Simulation summary

formula  symmetry  functional  unit cell volume (6 atoms) [Å³]
Zr2WC3  P-3m1  r2SCAN meta-GGA  71.94